Au2RuO6 in P-4n2
functional: PET-MAD, harmonic, at constant volume, on a structure that the potential relaxed and DFT didn't
harmonic phonon heat capacity at 298 K calculated with a machine-learned potential: 169.2 J/(mol K)

AgCdBeInTe4 in Pc
functional: a learned potential, harmonic, at constant volume, on a structure that the potential relaxed and DFT didn't
harmonic phonon heat capacity at 298 K calculated with a machine-learned potential: 187.2 J/(mol K)